Calculated properties

According to r2SCAN, cubic CaHo6FeNi8Sb8 (F-43m, no. 216) has a bulk modulus of 96 GPa. According to r2SCAN+rVV10, 3R-Ta2CS2 (R-3m, no. 166) has a bulk modulus of 74 GPa. According to r2SCAN+rVV10, amorphous 54.6Al2O3·31.9TiO2·13.4La2O3 (remark: a learned potential made the glass) has a cv (harmonic, 500 K) of 0.744 J/g·K and a cv (harmonic, 600 K) of 0.778 J/g·K. According to r2SCAN+rVV10, stannite Cu2HgSiTe4 (I-42m, no. 121) (T = 300 K) has a phononic part of the thermal conductivity of 2.5 W/m·K, an isotopically pure lattice thermal conductivity of 2.6 W/m·K, a κL at 100 nm grain size of 1.4 W/m·K, a lattice thermal diffusivity (D_lat) of 1.8 mm²/s, an isochoric heat capacity Cv of 1.43 MJ/(m³ K) and an anharmonic linewidth/frequency (heat-capacity-weighted, %) of 2.2. At the r2SCAN level, monoclinic Li2PaGeSe4 (P2/m, no. 10) shows a magnetisation μ0M of 0.064 T and a spin polarization P at the Fermi energy of 100 %. According to r2SCAN, tetragonal Y5Ru2Rh (I4/mcm, no. 140) has a closest Ru–Ru contact distance of 2.47 Å, a minimum Y–Ru interatomic distance of 2.90 Å and a minimum Y–Rh interatomic distance of 3.09 Å. At the HSE06+D3 level, AgCdGaTe3 (I-42d) shows a calculated minimum direct energy gap of 1.33 eV, a bandgap calculated with spin–orbit coupling (SOC) of 1.10 eV, a crystal density of 6.09 g/cm³ and an energy above the convex hull of competing phases of 10 meV per atom. According to HSE06, Ti on Sn's site in amorphous SnO2 (mean over sites) (remark: this method missed its lab check; a learned potential made the glass; only 2 of 6 sites gave a value) has an unrelaxed charge transition level from E_VBM, -1 → 0 in the -1 geometry of 2.52 eV and a vertical charge transition level below the CBM, charge -1 to 0 of -0.18 eV. According to r2SCAN+U, trigonal Ni3Fe8TeO18 (P3, no. 143) has a bulk modulus of 202 GPa. According to r2SCAN, Zr5Te4 (I4/m) has an upper limit of the phonon spectrum of 213 cm^-1, a phonon band centre of 141 cm^-1, a TD derived from the average phonon frequency of 270 K, a largest phonon DOS gap of 0 cm^-1, a ZPVE of 26.2 meV per atom and a specific heat at constant volume at 298 K of 0.223 J/g·K. According to rVV10, rhombohedral graphite (C) (+1% axial strain in the [11-20] direction) has a lowest ω_opt(Γ) (< 0 if imaginary) of 860.2 cm^-1. According to r2SCAN + SOC, monoclinic Au2SbS2 (C2/m, no. 12) (remark: The undoped crystal's own electrons and holes change the coefficient by 10 μV/K or more up to 10¹⁸ per cm³ at 600 K and up to 10¹⁹ at 900 K, and the second set's often at heavier doping and lower temperature too. Those values, of which some even have their sign reversed, hang on the gap, and on giving electrons and holes the same relaxation time. r2SCAN usually makes a gap too narrow. HSE06 gives these bands a gap of 1.18 eV) has an undoped Seebeck coefficient at 600 K of -440 μV/K and an undoped Seebeck coefficient at 900 K of -326 μV/K.